Task: estimate the r2SCAN meta-GGA result for rhombohedral ZrScN2 in R-3m, No. 166 (spin-orbit: if heavy).
Answer: r2SCAN electron-phonon resistivity at 300 K in the lowest-resistivity direction, including any SOC correction 13.16 μΩ·cm, r2SCAN electrical resistivity anisotropy ratio (max/min, including any SOC correction) 1.07, ρph(77 K) from Ziman's resistivity formula 0.74 μΩ·cm, d ln ρe-ph/dT at T = 300 K (r2SCAN, SOC-corrected where applicable) 0.475 % per K, r2SCAN Drude scattering time τ of electrons at 300 K, including any SOC correction 8.5 fs and plasma energy ħω_p calculated with r2SCAN, including any SOC shift 6.55 eV

Q: What does r2SCAN meta-GGA give for cubic Ti4CN3 in Pm-3m, No. 221 (spin-orbit: if heavy)?
A: The r2SCAN electron-phonon resistivity at 300 K in the lowest-resistivity direction, including any SOC correction is 17.27 μΩ·cm, the r2SCAN electrical resistivity anisotropy ratio (max/min, including any SOC correction) is 1.00, the electrical resistivity due to phonon scattering at 77 K in the Ziman approximation, using r2SCAN with any correction for spin-orbit interaction is 1.17 μΩ·cm, the d ln ρe-ph/dT at T = 300 K (r2SCAN, SOC-corrected where applicable) is 0.452 % per K, the r2SCAN Drude scattering time τ of electrons at 300 K, including any SOC correction is 6.6 fs and the plasma energy ħω_p calculated with r2SCAN, including any SOC shift is 6.54 eV.